When Ag₃Sn alloyed with Pb at 1 of 6 Sn positions is calculated with r2SCAN, the relative formation volume ΔV_f/V_elements is -4.92 %, the heat of formation is 0.000708 eV/atom and the E_hull (compound itself excluded from the hull) is 0.011 eV/atom.
We ran r2SCAN on Sc₂O₂Se (space group P3̄m1) and found that its S at 298.15 K is 104.10 J/(mol K).
We ran r²SCAN+U on silver ferrite (AgFeO2) (space group C2/c) and found that its constant-volume heat capacity at 50 K is 17.2 J/(mol K), its constant-volume heat capacity at 100 K is 38.4 J/(mol K), its constant-volume heat capacity at 200 K is 68.0 J/(mol K), its constant-volume heat capacity at 298 K is 82.0 J/(mol K), its constant-volume heat capacity at 600 K is 94.8 J/(mol K) and its constant-volume heat capacity at 1000 K is 98.0 J/(mol K).
We ran r2SCAN on BaSc₃(BO₃)₄ (space group R32) and found that its constant-volume heat capacity at 50 K is 46 J/(mol K), its constant-volume heat capacity at 100 K is 138 J/(mol K), its constant-volume heat capacity at 200 K is 260 J/(mol K), its constant-volume heat capacity at 298 K is 330 J/(mol K), its constant-volume heat capacity at 600 K is 430 J/(mol K) and its constant-volume heat capacity at 1000 K is 470 J/(mol K).
When Hf₂FeRu (space group P4/mmm) is calculated with r2SCAN, the distance to the convex hull is 45 meV per atom, the cohesive energy is 6.40 eV/atom, the electronic density of states at the Fermi level N(E_F) is 0.27 per eV per atom, the bare linear specific-heat coefficient γ_b is 2.56 mJ/(mol K²), the theoretical density is 13.14 g/cc and the energy of formation including the spin-orbit interaction is -0.494 eV/atom.
When Cu2AsS4 (space group I-42m) is calculated with r2SCAN, the distance to the convex hull is 73 meV per atom, the cohesive energy is 3.40 eV/atom, the electronic density of states at the Fermi level N(E_F) is 0.81 per eV per atom, the bare linear specific-heat coefficient γ_b is 13.30 mJ/(mol K²) and the theoretical density is 3.92 g/cc.
When MgHf₃Pd₁₂ (space group P4/mmm) is calculated with r2SCAN, the distance to the convex hull is 0.0 meV per atom, the cohesive energy is 5.18 eV/atom, the electronic density of states at the Fermi level N(E_F) is 0.29 per eV per atom, the bare linear specific-heat coefficient γ_b is 10.9 mJ/(mol K²), the theoretical density is 12.17 g/cc and the energy of formation including the spin-orbit interaction is -0.801 eV/atom.
When CoTa₄S₈ (space group P6₃/mmc) is calculated with r2SCAN, the distance to the convex hull is 0.0 meV per atom, the cohesive energy is 5.81 eV/atom, the electronic density of states at the Fermi level N(E_F) is 0.30 per eV per atom, the bare linear specific-heat coefficient γ_b is 9.1 mJ/(mol K²), the theoretical density is 7.47 g/cc and the energy of formation including the spin-orbit interaction is -1.172 eV/atom.
When Rb₂TlBi (space group P2₁/m) is calculated with r²SCAN+rVV10, the 50 K vibrational entropy is 68.8 J/(mol K), the 100 K vibrational entropy is 128.8 J/(mol K), the 200 K vibrational entropy is 195.2 J/(mol K), the 298 K vibrational entropy is 234.8 J/(mol K), the 600 K vibrational entropy is 304.4 J/(mol K) and the 1000 K vibrational entropy is 355.2 J/(mol K).
We ran PET-OMAD-S (machine-learned potential) on Mg₂HgGe (space group Fm3̄m) and found that its lowest zone-centre optic mode frequency (negative when imaginary) is 74.86 cm⁻¹, its average linear CTE at room temperature is 26.80 10⁻⁶/K, its mean Gruneisen parameter ⟨γ⟩ (300 K) is 2.072, its isobaric heat capacity at room temperature is 101.12 J/(mol K) and its S at 298.15 K is 175.60 J/(mol K).
We ran r2SCAN on NiCu₂ (space group Pnma) and found that its distance to the convex hull is 39 meV per atom, its cohesive energy is 4.11 eV/atom, its electronic density of states at the Fermi level N(E_F) is 0.51 per eV per atom, its bare linear specific-heat coefficient γ_b is 3.60 mJ/(mol K²) and its theoretical density is 9.32 g/cc.
We ran r²SCAN+DMFT at 600 K with a fixed double counting on Mn₂Fe₃Al₄ (space group C2/m) (double counting: fixed, bands: r2scan, kelvin: 600) and found that its relative DMFT spectral weight of the magnetic ions at the poorer gap edge (taken as 0 for no gap or a gap set by a wide band) is 0.00 % and its electronic heat capacity coefficient by DMFT is 46.53 mJ/(mol K²).